compound, space group, case, functional, calculated band gap [eV]
La2GaAlO6, #148, start: r²SCAN, GW (G0W0@r2SCAN), 6.81